Calculated properties

Q: What does r²SCAN+U give for Cu3MgV4O14 in P1?
A: The V/N is 13.4 Å³ per atom.

Q: What does r²SCAN+SOC give for monoclinic NbPtGe in P2₁/m?
A: The average DOS within approximately ±0.4 eV of the Fermi level is 0.477 states/eV per atom.